{"formula": "GaSeF", "sg": "C2/m", "xc": "rVV10", "volume of the conventional unit cell [Å³]": 237.1, "number of formula units Z": 4, "volume per atom [Å³]": 19.76}